Task: estimate the r2SCAN with HSE06 band edges result for interstitial Li in diamond cubic Si [Fd-3m] (in the growth that favours it most).
Answer: formation energy E_f of the defect with charge +1 for a Fermi level at the top of the valence band -0.21 eV and formation energy E_f of the defect with charge 0 for a Fermi level at the top of the valence band 0.91 eV